First-principles data

Compound & Symmetry & System & Theory & Remark & Transition level above valence band (+4/+3) [eV] & Transition level below conduction band (+4/+3) [eV] & Transition level above valence band (+3/+2) [eV] & Transition level below conduction band (+3/+2) [eV] & Transition level above valence band (+2/0) [eV] & Transition level below conduction band (+2/0) [eV] \\
\hline
CdSiP₂ & I-42d & Si self-interstitial (Siᵢ) & r²SCAN with HSE06 band edges & further charges may be stable & 0.06 & 1.95 & 0.32 & 1.69 & 1.05 & 0.96 \\